In3GaS6 [R3] was studied in PBE+D3(BJ), where its cell volume V (hexagonal axes) equals 633.0 Å³, its number of formula units Z equals 3 and its volume per atom equals 21.10 Å³. Within WC, Sr3O2S [P-3m1, No. 164] is found to have a cell volume V of 118.9 Å³, a number of atoms in the cell of 6 and a volume per atom of 19.82 Å³.